First-principles data

Crystal  Symmetry  System  Theory  Remark  Result
Ba2ZnAs2  Ibam  (011) surface, ending in As over Ba  r2SCAN+rVV10  -  tensile surface stress τ averaged over in-plane directions 0.9 N/m
Ru (0001)–Y$_{2}$SiO$_{5}$ (001) interface  -  -  r2SCAN+rVV10  this method failed a lab check: a work of adhesion's change between two substrates  work of separation (WoS) 1.21 J/m²; adhesion work (no more than twice the surface energy of the metal) 1.21 J/m²; contact angle θ 129 deg